Simulation summary

Pt3PdGe2(110) (space group Pmc2_1), slab thickness = 9.9 Å / r²SCAN / electronic density of states near the Fermi level (within about 0.2 eV) 0.338 states/eV per atom